Calculated properties

Task: estimate the r2SCAN+rVV10 result for In4La3Ge (I4/mcm).
Answer: density ρ 6.98 g/cc, energy relative to competing phases 12 meV per atom, cohesion energy 4.16 eV/atom and DOS(EF) 0.70 per eV per atom

Q: What does rev-vdW-DF2 give for Sn3WSe8 (P2/m)?
A: The density ρ is 6.440 g/cc, the average nearest-neighbor distance is 2.654 Å, the cell length a is 6.805 Å, the b is 3.744 Å, the unit-cell parameter c is 11.86 Å and the conventional-cell β is 91.13 deg.

Q: What does PBEsol give for GaSeO (P1)?
A: The density ρ is 5.482 g/cc, the average nearest-neighbor distance is 2.080 Å and the avg. 1NN shell distance (O site) is 1.916 Å.

Q: What does r2SCAN give for BiNb2N6 (C2/m)?
A: The density ρ is 6.412 g/cc, the average nearest-neighbor distance is 2.033 Å, the cell length a is 10.81 Å, the b is 3.690 Å, the unit-cell parameter c is 7.046 Å and the conventional-cell β is 118.0 deg.

Task: estimate the r2SCAN+rVV10 result for CaBiO3 (P21/c).
Answer: density ρ 6.94 g/cc, energy relative to competing phases 18 meV per atom and cohesion energy 4.72 eV/atom

Q: What does r2SCAN+D4 give for alpha-GaGeTe?
A: The density ρ is 5.30 g/cc, the energy relative to competing phases is 363 meV per atom and the DOS(EF) is 0.32 per eV per atom.
Measurements on GaGeTe (R-3m) find a density of 5.46 g/cm³ (rhombohedral, calculated from lattice parameters, X-ray).

Q: What does r2SCAN give for Hf2AlSi (Amm2)?
A: The density ρ is 9.54 g/cc, the energy relative to competing phases is 51 meV per atom, the cohesion energy is 5.96 eV/atom and the DOS(EF) is 0.46 per eV per atom.

Task: estimate the r2SCAN result for Cu3CaO4 (Pm-3n).
Answer: density ρ 5.74 g/cc and cohesion energy 4.54 eV/atom

Task: estimate the r2SCAN result for Ir2UGe2 (P4/nmm).
Answer: density ρ 14.2 g/cc

Q: What does r2SCAN give for Ni52Nb19Si29 amorphous alloy (remark: a learned potential made the glass)?
A: The density ρ is 7.54 g/cc.

Q: What does r2SCAN give for PtFeSr2O6 (R-3)?
A: The density ρ is 7.085 g/cc, the average nearest-neighbor distance is 2.100 Å, the cell length a is 5.596 Å, the unit-cell parameter c is 13.54 Å and the average nearest-neighbor distance at the 3-coordinate Sr site is 2.571 Å.

Q: What does r2SCAN give for Fe9LaSi4 (I4/mcm)?
A: The density ρ is 6.61 g/cc, the energy relative to competing phases is 33 meV per atom, the cohesion energy is 4.90 eV/atom and the DOS(EF) is 0.67 per eV per atom.

Q: What does r2SCAN give for Mo5Hf (P4/mmm)?
A: The density ρ is 11.10 g/cc, the average nearest-neighbor distance is 2.743 Å, the cell length a is 3.181 Å, the unit-cell parameter c is 9.733 Å and the average nearest-neighbor distance at the 14-coordinate Hf site is 3.013 Å.

Task: estimate the r2SCAN result for YCsS2 (R-3m).
Answer: density ρ 4.071 g/cc, average nearest-neighbor distance 2.955 Å, cell length a 4.088 Å, unit-cell parameter c 24.18 Å and average nearest-neighbor distance at the 6-coordinate Y site 2.778 Å

Q: What does r2SCAN+rVV10 give for Zn5Te3Se2 (P-4m2)?
A: The density ρ is 5.60 g/cc, the energy relative to competing phases is 16 meV per atom and the cohesion energy is 2.77 eV/atom.

Task: estimate the r2SCAN+rVV10 result for PdPt3Th2Se8 (P-1).
Answer: density ρ 9.31 g/cc, energy relative to competing phases 58 meV per atom and cohesion energy 5.11 eV/atom

Q: What does r2SCAN+rVV10 give for amorphous Sb25Ge19In11Se45 (remark: a learned potential made the glass)?
A: The density ρ is 5.353 g/cc, the Young's modulus is 30.054 GPa, the mean number of nearest neighbours is 3.103, the bond length averaged over all bonds is 2.645 Å and the formation energy is -0.196 eV/atom.

Q: What does a learned potential give for a-Ga13Ge11Te76?
A: The density ρ is 5.392 g/cc, the atomic density (N) is 28.479 atoms/nm³ and the mean number of nearest neighbours per atom is 2.683.

Task: estimate the r2SCAN result for Sc2O3 (P-3m1).
Answer: density ρ 4.17 g/cc, energy relative to competing phases 127 meV per atom and cohesion energy 7.05 eV/atom
Measurements on Sc2O3 (Ia-3) find a density of 3.88 g/cm³ and a cohesive energy of 7.07 eV per atom (heats of formation).

Q: What does r2SCAN+rVV10 give for Os5Ga2Si6 (I4122)?
A: The density ρ is 11.47 g/cc, the energy relative to competing phases is 63 meV per atom and the cohesion energy is 6.34 eV/atom.

Q: What does r2SCAN give for TbNb4S8 (P63/mmc)?
A: The density ρ is 4.84 g/cc, the energy relative to competing phases is -27 meV per atom and the DOS(EF) is 0.30 per eV per atom.

Q: What does r2SCAN+rVV10 give for WTiS4 (Cm) (spin-restricted)?
A: The density ρ is 5.30 g/cc, the cohesion energy is 5.41 eV/atom and the DOS(EF) is 0.267 per eV per atom.

Task: estimate the r2SCAN+rVV10 result for Sn2MoO7 (P-1).
Answer: density ρ 6.28 g/cc, energy relative to competing phases 40 meV per atom and cohesion energy 5.26 eV/atom

Q: What does r2SCAN give for KHBr2 (C2/c)?
A: The density ρ is 2.647 g/cc, the average nearest-neighbor distance is 2.022 Å, the cell length a is 10.53 Å, the b is 5.561 Å, the unit-cell parameter c is 9.566 Å and the conventional-cell β is 116.3 deg.

Q: What does r2SCAN+rVV10 give for NaCl-type CsF?
A: The density ρ is 4.79 g/cc, the energy relative to competing phases is -359 meV per atom and the cohesion energy is 3.75 eV/atom.
As measured, CsF (Fm-3m) has a density of 4.64 g/cm³ (single crystal) and a cohesive energy of 711 kJ/mol (heats of formation).

Q: What does r2SCAN+U+rVV10 give for V2O5 (P4/n)?
A: The density ρ is 3.58 g/cc and the energy relative to competing phases is -57 meV per atom.
In experiments on V2O5 (Pmmn), the density is 3.36 g/cm³ (293 K).

Task: estimate the r2SCAN+rVV10 result for a-Si0.66Al0.18La0.16O0.579N0.834 (remark: a learned potential made the glass).
Answer: density ρ 3.683 g/cc, Young's modulus 150.205 GPa, average cation CN 4.539, bond length averaged over all bonds 1.955 Å and formation energy -1.991 eV/atom

Task: estimate the HSE06 result for SiO2 (P6322) (under uniaxial strain of -2.4% in the [11-20] direction).
Answer: density ρ 2.139 g/cc, average nearest-neighbor distance 1.604 Å, minimum first-shell coordination distance d_min of O 1.601 Å and longest O bond length in the first coordination shell 1.611 Å
Measurements on unstrained SiO2 (α) find a density of 2.6 g/cm³.

Q: What does r2SCAN+rVV10 give for Sn2Pd3S2 (R-3m)?
A: The density ρ is 7.72 g/cc, the energy relative to competing phases is 97 meV per atom, the cohesion energy is 4.23 eV/atom and the DOS(EF) is 0.39 per eV per atom.

Q: What does r2SCAN give for CoWGe (Pnma)?
A: The density ρ is 13.21 g/cc, the average nearest-neighbor distance is 2.396 Å, the cell length a is 6.186 Å, the b is 3.625 Å, the unit-cell parameter c is 7.071 Å and the average nearest-neighbor distance at the 8-coordinate W site is 2.684 Å.

Task: estimate the r2SCAN result for CuPdTe2Se2 (P2/m) (m/n superlattice, m = 1, n = 1).
Answer: density ρ 7.368 g/cc, average nearest-neighbor distance 2.554 Å, cell length a 5.011 Å, b 3.846 Å, unit-cell parameter c 6.832 Å and conventional-cell β 93.54 deg

Q: What does r2SCAN+rVV10 give for InMgAsTe (R3m)?
A: The density ρ is 4.65 g/cc, the energy relative to competing phases is 41 meV per atom and the cohesion energy is 3.16 eV/atom.